## Mo2TeS3 in Cm, sheet, 2 layers
PET-OMAD-S+D3(BJ) (machine-learned potential) results
cleavage energy: 0.94 J/m2

## MnCo2O6 in C2/m, sheet, 2 layers
PBE+D3(BJ) results
cleavage energy: 0.32 J/m2